crystal & symmetry & functional & result \\
\hline
NiSnSb$_2$ & R3m & SevenNet-0 (machine-learned potential) & volume of the conventional unit cell (hexagonal axes, 12 atoms) 345.1 Å³ \\
Ba5CaSr3Mg3 & Cmm2 & PBEsol & cell volume (Z = 2) 1100 Å³; volume per atom 45.84 Å³ \\
Ta$_3$Ni$_2$ & I4/mmm & HSE06 & cell volume V (10 atoms) 151.0 Å³ \\
Tl$_2$Hg$_3$Se$_4$ & C2/c & r2SCAN+rVV10 & unit-cell volume 997.9 Å³; number of atoms in the cell 36; volume per atom 27.72 Å³ \\
Ge8S4TeSe3 & Cm & LDA & unit-cell volume 673.6 Å³; number of formula units Z 2 \\
C$_3$H$_7$AsO$_2$ & P$\bar{1}$ & rVV10 & unit-cell volume 272.4 Å³; number of formula units Z 2 \\
RbY$_2$TlS$_4$ & P$\bar{6}$m2 & HSE06 & unit cell volume 214.2 Å³; number of atoms in the cell 8 \\
HgBr$_2$ & Cmc2$_1$ & HSE06+D3 & volume of the unit cell 376.0 Å³; number of atoms in the cell 12 \\
PuPtHg & Cmcm & r²SCAN & unit cell volume (Z = 4) 276.8 Å³ \\
Si$_6$C$_5$Sn & Pmm2 & PBEsol & cell volume (Z = 1) 145.0 Å³ \\
Cu$_2$InGaTe$_2$Se$_2$ & P1 & LDA & conventional cell volume 199.6 Å³; number of formula units Z 1 \\
PbCdTeSe & P4/mmm & PBEsol & cell volume V (Z = 1) 111.6 Å³ \\
MgAl$_2$TiO$_6$ & P6$_3$mc & r²SCAN & volume of the conventional unit cell (60 atoms) 595.2 Å³ \\
C54 TiGe$_2$ & Fddd & rVV10+SOC & unit-cell volume 397.9 Å³; number of formula units Z 8 \\
FeBeSi & I4mm & r²SCAN & volume of the conventional unit cell (Z = 2) 57.18 Å³; volume per atom 9.530 Å³ \\
ordered Hf$_{0.75}$Zr$_{0.25}$O$_2$ & I$\bar{4}$2m & PBE & conventional cell volume (24 atoms) 272.5 Å³ \\